First-principles data

| Crystal | Symmetry | Theory | Longitudinal modulus, as AMSET was given it [GPa] |
|---|---|---|---|
| orthorhombic tin tungstate | - | strained cells' stresses (r2SCAN) | 140 |
| CuGeSe7Y3 | P63, #173 | strained cells' stresses (r2SCAN+rVV10) | 100 |
| Cs2CdSnTe4 | I-42m | strained cells' stresses (r2SCAN+rVV10) | 33 |
| zinc-blende aluminum phosphide | F-43m, #216 | strained cells' stresses (r2SCAN+rVV10) | 160 |